DFT results

* monoclinic HfO2 [P2_1/c, no. 14], N incorporated on the O sublattice next to Si incorporated on the Hf sublattice: r2SCAN (remark: N_O–Si_Hf(+4) has rearranged away from the named sites) pair binding energy ((N(O)–Si(Hf))•••• from N(O)•••• + Si(Hf)×, > 0 is attractive) 2.42 eV
* 4H-SiC, Si vacancy next to an interstitial O atom: HSE06 (remark: v_Si–O_i can rearrange into a lower defect; v_Si can rearrange into a lower defect) pair binding energy ((V(Si)–O(i))• from V(Si)× + O(i)•, > 0 is attractive) 3.67 eV, pair binding energy ((V(Si)–O(i))′ from V(Si)′ + O(i)×, > 0 is attractive) 2.62 eV